First-principles data

1. Q-phase sodium metaniobate, V_O (q = 0) defect (site 1 of 4), simulation box of 40 atoms: r2SCAN largest shift of a host atom 0.283 Å